Simulation summary

| compound | symmetry | functional | result |
|---|---|---|---|
| Ta₄N₅ | No. 87 | PBEsol | fully quasi-harmonic average linear thermal expansivity at 300 K using the PBEsol functional 5.3 10⁻⁶/K; fraction of the positive thermal expansion canceled by negative-Grüneisen modes at 300 K (PBEsol) 0.0 % |
| Sc₃Pt₃BeSi₂ | No. 189 | PBEsol, fully quasi-harmonic | fully quasi-harmonic average linear thermal expansivity at 300 K using the PBEsol functional 9.2 10⁻⁶/K |
| Ba₂PbBi₂ | No. 71 | PBEsol | fully quasi-harmonic average linear thermal expansivity at 300 K using the PBEsol functional 18.8 10⁻⁶/K; fraction of the positive thermal expansion canceled by negative-Grüneisen modes at 300 K (PBEsol) 1 % |
| ErZn₂Ga₂ | No. 139 | PBEsol | fully quasi-harmonic average linear thermal expansivity at 300 K using the PBEsol functional 17.3 10⁻⁶/K; fraction of the positive thermal expansion canceled by negative-Grüneisen modes at 300 K (PBEsol) 0.0 %; mismatch of mean α_L(300 K) with 21 × 10⁻⁶ K⁻¹ (DFT-PBEsol) 5.2 10⁻⁶/K |
| AgAuZn₂ | No. 225 | PBEsol, fully quasi-harmonic | fully quasi-harmonic average linear thermal expansivity at 300 K using the PBEsol functional 25.9 10⁻⁶/K |
| LuNiCu4 | F-43m | PBEsol | fully quasi-harmonic average linear thermal expansivity at 300 K using the PBEsol functional 18.3 10⁻⁶/K; fraction of the positive thermal expansion canceled by negative-Grüneisen modes at 300 K (PBEsol) 0.0 % |
| Mo₄Ni₃Al₅B₄ | No. 47 | PBEsol | fully quasi-harmonic average linear thermal expansivity at 300 K using the PBEsol functional 9.0 10⁻⁶/K; PBEsol share of the thermal expansion from γ > 0 modes offset by γ < 0 modes at 300 K 1 % |